First-principles data

| formula | space group | system | functional | result | experiment |
|---|---|---|---|---|---|
| Cs2Pd3S4 | Fmmm | - | r²SCAN+rVV10 | ρ_calc 5.08 g/cm^3; energy relative to competing phases -81 meV/atom; cohesive energy 3.92 eV/atom | Cs2Pd3S4 (C2/m): density = 5.07 g/cm³ (X-ray) |
| HgSn3 | R-3m | - | r²SCAN+rVV10 | ρ_calc 8.78 g/cm^3; energy relative to competing phases 126 meV/atom; cohesive energy 2.66 eV/atom; DOS at the Fermi level 0.48 per eV per atom | - |
| Sr4Be3Si5 | P-6m2 | no spin | r2SCAN | ρ_calc 3.29 g/cm^3; cohesive energy 3.90 eV/atom; DOS at the Fermi level 0.275 per eV per atom | SrBe0.75Si1.25 (alloy, AlB2 type, P6/mmm): density = 3.27 g/cm³ (X-ray diffraction) |
| La2InSi2 | Pbam | - | r2SCAN | ρ_calc 5.81 g/cm^3; energy relative to competing phases -20 meV/atom; cohesive energy 4.69 eV/atom; DOS at the Fermi level 0.36 per eV per atom | - |
| NbMo2O6 | Pc | - | r²SCAN+U | ρ_calc 5.93 g/cm^3 | - |
| BiBO2F2 | P3121 | - | PBE | ρ_calc 5.42 g/cm^3; energy relative to competing phases 142 meV/atom; cohesive energy 5.02 eV/atom | - |
| Th3SnN | Pm-3m | - | r2SCAN | ρ_calc 11.06 g/cm^3; energy relative to competing phases 95 meV/atom; cohesive energy 6.07 eV/atom; DOS at the Fermi level 0.99 per eV per atom | - |
| K3Na5PbO6 | Pnma | - | r2SCAN | ρ_calc 3.51 g/cm^3; energy relative to competing phases 57 meV/atom; cohesive energy 3.19 eV/atom | - |
| ZrNi3B2 | P-62m | - | PBE | ρ_calc 7.43 g/cm^3; energy relative to competing phases 139 meV/atom; cohesive energy 5.95 eV/atom; DOS at the Fermi level 0.74 per eV per atom | - |
| LaTeI | Pnma | - | PBE | ρ_calc 6.07 g/cm^3; energy relative to competing phases 93 meV/atom; cohesive energy 4.14 eV/atom | - |
| CsMnH3 | R-3m | - | r²SCAN+rVV10 | ρ_calc 3.78 g/cm^3; cohesive energy 2.41 eV/atom; DOS at the Fermi level 0.16 per eV per atom | - |
| HfRe2BC | Cmcm | - | PBE | ρ_calc 15.09 g/cm^3; energy relative to competing phases 200 meV/atom; cohesive energy 7.56 eV/atom; DOS at the Fermi level 0.54 per eV per atom | - |